DFT-r2SCAN gives MoGdO4Br (P-1, #2) (for T = 300 K) a frequency below which heat is carried in 100 nm grains (50%) of 47 cm-1 and a frequency below which heat is carried in 100 nm grains (90%) of 282 cm-1.
DFT-r2SCAN predicts that Tm2Ge2O7 (P41212) (at 300 K) has a frequency below which heat is carried in 100 nm grains (50%) of 62 cm-1 and a frequency below which heat is carried in 100 nm grains (90%) of 125 cm-1.
r²SCAN+rVV10 gives Ca3Sr2Sb4 (P21/c, #14) (for T = 300 K) a frequency below which heat is carried in 100 nm grains (50%) of 39 cm-1 and a frequency below which heat is carried in 100 nm grains (90%) of 100 cm-1.
DFT-r2SCAN predicts that NaNd2IrO6 (P21/c) (at 300 K) has a frequency below which heat is carried in 100 nm grains (50%) of 59 cm-1 and a frequency below which heat is carried in 100 nm grains (90%) of 233 cm-1.
DFT-r2SCAN predicts that Cu2CdSiSe4 (I-42m) (at 300 K) has a frequency below which heat is carried in 100 nm grains (50%) of 37 cm-1 and a frequency below which heat is carried in 100 nm grains (90%) of 78 cm-1.
DFT-r2SCAN gives MgHfO3 (magnesium hafnate) (R-3, #148) (for T = 600 K) a frequency below which heat is carried in 100 nm grains (50%) of 77 cm-1 and a frequency below which heat is carried in 100 nm grains (90%) of 279 cm-1.
DFT-r2SCAN gives AgGaO2 (Pna21) (at 300 K) a frequency below which heat is carried in 100 nm grains (50%) of 59 cm-1 and a frequency below which heat is carried in 100 nm grains (90%) of 245 cm-1.
DFT-r2SCAN predicts that Li6WN4 (P42/nmc) (at 300 K) has a frequency below which heat is carried in 100 nm grains (50%) of 95 cm-1 and a frequency below which heat is carried in 100 nm grains (90%) of 351 cm-1.